crystal & space group & functional & result \\
\hline
Ta5Cr & P-3m1 & PBEsol+DMFT & largest paramagnetic-state d-shell local moment at long times 0.486 Bohr magnetons; largest instantaneous d-shell magnetic moment 2.071 Bohr magnetons; ratio of the quasiparticle effective mass to the band mass 1.109 \\
AlBr3 & P21/c & r2SCANh & computed bandgap energy 5.43 eV \\
Ti & Im-3m & PBEsol+DMFT & largest paramagnetic-state d-shell local moment at long times 0.335 Bohr magnetons; largest instantaneous d-shell magnetic moment 1.717 Bohr magnetons; ratio of the quasiparticle effective mass to the band mass 1.298 \\
Hf3Ni3As4 & I-43d & r²SCAN & Pugh ratio (K/G) 2.08; longitudinal wave speed cL 4.91 km/s; shear wave velocity 2.66 km/s; average acoustic velocity 2.97 km/s; Debye temperature TD 352 K; minimum lattice contribution to the thermal conductivity 0.90 W/m·K \\